First-principles data

the InxGa1−xP (x = 0.9375)/Cd0.9375Mg0.0625S0.9375Te0.0625 interface, pseudomorphic on InP(110) was studied in HSE06 + spin-orbit coupling (remark: this method failed a lab check: barrier for electrons), where its CBO (Cd0.9375Mg0.0625S0.9375Te0.0625 relative to In0.9375Ga0.0625P) equals -0.116 eV. monoclinic Bi4(P2Se6)3 (space group No. 14) was studied in r2SCAN+rVV10, where its energy above hull (E_hull) equals 0.0 meV/atom, its cohesive energy of the solid equals 3.11 eV/atom, its ρ equals 5.39 g/cm³ and its formation energy with SOC equals -0.208 eV/atom. Within r2SCAN with HSE06 band edges, a Ti interstitial defect (Ti_i) in cassiterite (tin dioxide) (remark: further charges may be stable) is found to have a (+4/+3) charge transition level above the VBM of 2.08 eV and a (+4/+3) charge transition level below the CBM of 0.76 eV. Within HSE, cubic Tl2MgCoF6 (space group No. 225) is found to have a max abs(m) in Co atomic spheres of 2.69 μ_B.